DFT results

Y3RuAl3Si2 in P-62m by GGA-PBEsol => volume of the unit cell 170.5 Å³, number of formula units Z 1
KNbTeO6 in Imma by r²SCAN+rVV10 => volume of the unit cell (Z = 4) 538.2 Å³
Cs9K3Mn2W4O24 in P1 by r²SCAN+U => volume of the unit cell (42 atoms) 897.5 Å³
4H-Ag in P63/mmc by GGA-PBEsol => volume of the unit cell 66.75 Å³, number of atoms in the cell 4
SnHg2ZnTe4 in P3m1 by r²SCAN => volume of the unit cell (Z = 1) 286.9 Å³, volume per atom 35.86 Å³
Mo2CSi in R-3m by r²SCAN => volume of the unit cell (hexagonal axes) 154.5 Å³, number of atoms in the cell 12
Ni9AlSn2 in P4/mmm by r²SCAN => volume of the unit cell 144.4 Å³, number of atoms in the cell 12
UBC (uranium borocarbide) in Cmcm by GGA-PBEsol => volume of the unit cell (12 atoms) 138.2 Å³
IrPtAl3 in P3m1 by MACE-MPA-0 (machine-learned potential) => volume of the unit cell (5 atoms) 80.47 Å³
Cd2Ge2AsP2Sb in C2 by PET-OMat-S (machine-learned potential) => volume of the unit cell (16 atoms) 418.4 Å³
hcp niobium in P6_3/mmc by r²SCAN => volume of the unit cell (2 atoms) 37.13 Å³, volume per atom 18.57 Å³
CrB-type nickel monoboride by r²SCAN+rVV10 => volume of the unit cell 62.81 Å³, number of atoms in the cell 8
SrCuBiF in P4/nmm by HSEsol => volume of the unit cell 169.0 Å³, number of atoms in the cell 8
PdSi2P3 in Imm2 by r²SCAN => volume of the unit cell (Z = 2) 220.0 Å³
Cs4AlVP4 in I222 by DFT-LDA => volume of the unit cell 618.0 Å³, number of formula units Z 2
CsPS3 in Immm by WC => volume of the unit cell (Z = 4) 559.0 Å³, volume per atom 27.95 Å³